DFT results

Bi$_{4}$PtNiRu$_{2}$Ti$_{4}$ (space group No. 82) was studied in DFT-LDA, where its hole mass (harmonic mean over directions) equals 0.655 m_e. Within GGA-PBEsol, the (110) surface of NiAsO4 (space group I41md) (13.2 Å film) is found to have a calculated band gap of 0.00 eV. Within r²SCAN+rVV10 with HSE06 band edges, perovskite calcium stannate (001) on tetragonal tin dioxide (100) is found to have a valence offset (film less substrate) of -0.388 eV and a conduction offset (film less substrate) of 0.967 eV. Within r²SCAN+rVV10, melt-quenched amorphous silicon calcium oxynitride (Ca/(Si+Ca) = 0.43, N/(N+O) = 0.28) (remark: a learned potential made the glass) is found to have a density of 2.866 g/cm³, a Young's modulus of 92.698 GPa, a mean coordination of the cations of 4.876, a mean bond length of 2.071 Å and a formation energy of -2.631 eV/atom. Within r²SCAN+U shifted to the HSE06 gap, calcium tantalum vanadium oxide (Ca$_{2}$Ta$_{2}$VO$_{8}$) (space group No. 15) is found to have a calculated onset above band gap of 0.05 eV, an onset of direct absorption at 10 per μm of 3.12 eV, a direct absorption at 589 nm of 0.00 per μm and an efficiency of an ideal solar cell 0.5 μm thick by direct absorption of 7.8 %. Within HSE06+SOC, n-type carriers in YSc$_{3}$B$_{4}$O$_{12}$ (space group No. 2) is found to have a highest power factor over relaxation time (300 K) of 11 ×10¹⁰ W/(m K² s), a highest power factor over relaxation time (600 K) of 25 ×10¹⁰ W/(m K² s) and a highest power factor over relaxation time (900 K) of 31 ×10¹⁰ W/(m K² s). Within optB86b-vdW, Mn$_{3}$Cu intermetallic (space group No. 221) (at the lattice parameters of Mn$_{3}$Pt) is found to have a magnetic moment of 0.00 μB/atom. Zn(NH$_{3}$)CO$_{3}$ (space group No. 33) was studied in r²SCAN+rVV10, where its mean phonon frequency (Zn) equals 175 cm-1, its mean phonon frequency (C) equals 1012 cm-1, its mean phonon frequency (O) equals 514 cm-1, its mean phonon frequency (N) equals 578 cm-1 and its mean phonon frequency (H) equals 1732 cm-1. YMnAu4 (space group P4/mmm) was studied in r²SCAN+SOC, where its orbital moments (spins along c, Y) equals 0.000 μB. barium iridium oxide (Ba$_{3}$IrO$_{6}$) (space group No. 12) was studied in r²SCAN, where its electrons per atom (filled shells, Ba 5p) equals 5.8, its band centre from the valence band top (filled shells, Ba 5p) equals -11.41 eV, its electrons per atom (filled shells, Ir 5d) equals 6.0, its band centre from the valence band top (filled shells, Ir 5d) equals -4.85 eV, its electrons per atom (filled shells, O 2p) equals 5.1 and its band centre from the valence band top (filled shells, O 2p) equals -2.41 eV. Within r²SCAN, FeRh$_{6}$Pd intermetallic (space group No. 123) is found to have a mean Bader charge (Fe) of 0.80 e, a mean Bader charge (Rh) of -0.12 e and a mean Bader charge (Pd) of -0.06 e. ottemannite tin sesquisulfide was studied in rVV10 (remark: without LO-TO splitting), where its highest zone-center phonon equals 294 cm-1.